{"compound": "KBaSnNbO6", "space_group": "F-43m, cubic", "method": "r2SCAN meta-GGA", "magnetic moment [μB/atom]": 0.00}
{"compound": "In6PAs5", "space_group": "R3, rhombohedral", "system": "neutral missing As atom (VAs) (site 1 of 3), 24-site supercell, all Δμ = 0 relative to the elemental phases", "method": "DFT-LDA", "remark": "doubtful: it includes the strain energy of another functional's geometry", "formation energy [eV]": 2.67}
{"compound": "Ruddlesden-Popper Sr3Fe2O6", "space_group": "I4/mmm, tetragonal", "method": "PBEsol+U", "remark": "without LO-TO splitting", "highest zone-center phonon [cm-1]": 634}
{"compound": "PbMn(SO4)2", "space_group": "P4_32_12, tetragonal", "method": "r2SCAN+U", "Neel temperature [K]": 3.7, "mean field temperature [K]": 8.6, "Curie Weiss temperature [K]": -9.2, "magnon bandwidth [meV]": 0.92}
{"compound": "Cd3(AsO4)2", "space_group": "P21/c", "system": "interstitial O, in the growth that favours it most", "method": "r2SCAN with HSE06 band edges", "formation energy with Fermi level in mid gap [eV]": 2.55}
{"compound": "Ca3Fe2W2O12", "space_group": "Pm, monoclinic", "method": "r2SCAN+U shifted to the HSE06 gap", "onset of direct absorption at 1 per μm [eV]": 3.44, "theoretical onset above band gap [eV]": 0.07, "onset of direct absorption at 10 per μm [eV]": 3.76, "direct absorption at 589 nm [per μm]": 0.00, "efficiency of an ideal solar cell 0.5 μm thick by direct absorption [%]": 1.5}
{"compound": "tetragonal FeS", "system": "neutral missing Fe atom (VFe), Fe-rich chemical potentials", "method": "r2SCAN+rVV10", "formation energy [eV]": 0.69}
{"compound": "HfSnPtSe6", "space_group": "R3, rhombohedral", "system": "2 GPa", "method": "HSE06+D3", "theoretical smallest direct gap [eV]": 1.782}
{"compound": "α-LiBO2", "method": "PET-OMATPES (a learned potential that was trained on r2SCAN), at its own relaxed structure and not DFT's", "formation energy [eV/atom]": -2.55, "expt.": "formation enthalpy -1032.2 kJ/mol, or -2.6745 eV/atom (298.15 K)"}
{"compound": "YZrCu3", "space_group": "Cmcm", "method": "r2SCAN meta-GGA", "states at the Fermi level [per eV per atom]": 0.70}
{"compound": "Zn4S3Te", "space_group": "P-4m2, tetragonal", "system": "neutral missing Te atom (VTe), cell size N_atoms = 32", "method": "r2SCAN-L", "theoretical widest gap near the Fermi level [eV]": 1.330, "theoretical gap between filled and empty levels [eV]": 1.330}
{"compound": "PtF5", "space_group": "C2/c, monoclinic", "method": "r2SCAN+rVV10", "energy above hull [meV/atom]": 15, "cohesive energy [eV/atom]": 3.08, "density [g/cm³]": 6.44, "formation energy with spin-orbit coupling [eV/atom]": -1.354}